Simulation summary

Pb2FeSe2Te (P3m1) by vdW-DF-cx -> conventional cell volume (6 atoms) 158.4 Å³
Ti2Co2Al (#71) by HSE06 -> conventional cell volume (10 atoms) 134.1 Å³
Ba3CdF8 (#221) by PBE+D3 -> conventional cell volume (Z = 1) 219.4 Å³
Fe3CoNi2Zn2N2 (Fmmm) by r²SCAN+rVV10 -> conventional cell volume (Z = 4) 424.9 Å³